First-principles data

Task: estimate the DFT-r2SCAN result for a Ni$_{2}$Ga$_{3}$/6H-SiC(000-1) Schottky contact.
Answer: interfacial energy σ 2.07 J/m²

Task: estimate the DFT-r2SCAN result for a PdCoO$_{2}$/AlSb(001) Schottky contact.
Answer: interfacial energy σ -3.37 J/m²

Task: estimate the DFT-r2SCAN result for an ErSi/BP(001) Schottky contact.
Answer: interfacial energy σ 0.712 J/m²

Task: estimate the DFT-r2SCAN result for a CuAl/ZnO(10-10) Schottky contact.
Answer: interfacial energy σ -3.15 J/m²

Q: What does DFT-r2SCAN give for a PtTe/AlGaN$_{2}$(0001) Schottky contact?
A: The interfacial energy σ is 0.93 J/m².

Q: What does DFT-r2SCAN give for an Ir$_{2}$P/4H-SiC(000-1) Schottky contact?
A: The interfacial energy σ is 1.19 J/m².

Q: What does DFT-r2SCAN give for ZrW2 on diamond(111)?
A: The interfacial energy σ is 3.26 J/m².

Q: What does DFT-r2SCAN give for a Rh/CdSe(0001) Schottky contact?
A: The interfacial energy σ is 1.03 J/m².

Task: estimate the DFT-r2SCAN result for a Ta$_{2}$Co/AlN(0001) Schottky contact.
Answer: interfacial energy σ 2.86 J/m²

Task: estimate the DFT-r2SCAN result for a Hf$_{3}$Si$_{2}$/BeTe(110) Schottky contact.
Answer: interfacial energy σ 1.06 J/m²

Q: What does DFT-r2SCAN give for an ErSi/Si(111) Schottky contact?
A: The interfacial energy σ is 0.928 J/m².

Q: What does DFT-r2SCAN give for TiRe on β-Ga2O3(100)?
A: The interfacial energy σ is -2.98 J/m².